Calculations on cubic Pt4MgLa (F-43m) with r2SCAN meta-GGA yield a λ_ep of 0.54, a share of the total EPC constant due to the three lowest-frequency phonon branches of 59 %, a superconducting transition temperature of 0.64 K, a superconducting critical temperature T_c (anisotropic calculation) of 0.72 K, a critical temperature T_c estimated with McMillan's equation of 0.74 K and an Allen-Dynes superconducting critical temperature of 0.76 K.